When trigonal BaCu₃GaS₄ (space group P3₂21) is calculated with DFT-r2SCAN, the electric field gradient (EFG) V_zz at barium nuclei is 6.78 ×10²¹ V/m², the η_Q(Ba) is 0.41, the magnitude of C_Q(Ba) is 38.7 MHz, the frequency of the uppermost Ba NQR line is 19.9 MHz, the electric field gradient (EFG) V_zz at gallium nuclei is 2.83 ×10²¹ V/m² and the η_Q(Ga) is 0.73. We ran DFT-PBEsol on hexagonal NaGeAs (space group P6₃mc) (remark: without LO-TO splitting) and found that its maximum zone-center phonon frequency (no LO-TO splitting) is 270 cm⁻¹. We ran DFT-r2SCAN on tetragonal UCTe (space group P4/nmm) and found that its density of states at the Fermi level with spin-orbit coupling is 0.06 per eV per atom. We ran r2SCAN shifted to the HSE06 gap on monoclinic Li₃Cr₂NpS₆ (space group C2/m) and found that its long-wavelength limit of the optical refractive index n_∞ is 2.77, its optical permittivity ε_opt is 7.67, its n at 589 nm is 2.82, its zero-frequency electronic birefringence Δn(0) is 0.451, its 589 nm birefringence is 0.662 and its lowest photon energy with direct absorption coefficient α_dir ≥ 1 μm⁻¹ is 1.65 eV. We ran r2SCAN with HSE06 band edges on the a-HfO₂/crystalline Pt₃Sc interface, interfacial oxygen 7 nm⁻² (remark: a learned potential made the glass; doubtful) and found that its hole Schottky barrier is 2.437 eV. We ran DFT-r2SCAN on rhombohedral CuZnTi(PO₄)₃ (space group R3c) and found that its elastic stiffness constant C11 is 248 GPa, its elastic stiffness constant C12 is 113 GPa, its elastic stiffness constant C13 is 93.2 GPa, its elastic stiffness constant C33 is 214 GPa, its elastic stiffness constant C44 is 44.6 GPa and its elastic stiffness constant C14 is -2.1 GPa. We ran DFT-r2SCAN on tetragonal RbKOs₂O₈ (space group I4̄m2) and found that its electric field gradient (EFG) V_zz at rubidium nuclei is 2.80 ×10²¹ V/m², its η_Q(Rb) is 0.00, its magnitude of C_Q(Rb) is 9.03 MHz, its frequency of the uppermost Rb NQR line is 4.51 MHz, its electric field gradient (EFG) V_zz at potassium nuclei is 0.58 ×10²¹ V/m² and its η_Q(K) is 0.00. We ran r2SCAN+U on Fe3Cr2Sb(PO4)6 (space group P1) and found that its occupation n_5p per Sb atom is 1.1, its centroid of the occupied Sb 5p PDOS (E_VBM = 0) is -9.53 eV, its occupation n_3p per P atom is 1.0, its centroid of the occupied P 3p PDOS (E_VBM = 0) is -7.57 eV, its occupation n_2p per O atom is 5.0 and its centroid of the occupied O 2p PDOS (E_VBM = 0) is -5.39 eV. When orthorhombic lead aluminate (space group Ama2) is calculated with DFT-r2SCAN, the incompressibility is 74 GPa. When orthorhombic PbH₃Br (space group Cmc2₁) is calculated with r2SCAN-L, the reciprocal of the direction-averaged inverse hole effective mass is 1.409 m_0. When triclinic C₃₀H₂₈B₂N₂O₄ (space group P1̄) is calculated with r2SCAN+rVV10, the conduction-band effective mass is 6.50 m_0. When the (201) face of orthorhombic strontium metaniobate (space group Pnma) is calculated with DFT-r2SCAN, the γ_surf is 0.8 J/m². We ran PBEsol+U on monoclinic V₃OF₅ (space group C2/m) and found that its ε_s is 17. When trigonal BaAl₂Si₂ (space group P3̄m1) is calculated with DFT-r2SCAN, the Fermi-level DOS projected onto Ba 5d orbitals (per eV per Ba atom) is 0.12, the Fermi-level DOS projected onto Al 3p orbitals (per eV per Al atom) is 0.039 and the Fermi-level DOS projected onto Si 3p orbitals (per eV per Si atom) is 0.12. We ran DFT-r2SCAN on Fe6AlGe (space group Cmmm) and found that its g(E_F) is 0.40 per eV per atom. When the (10-10) surface of Y3Pd2Zn (space group P-3m1) (4.3 Å film) is calculated with HISS, the electron work function is 3.0 eV.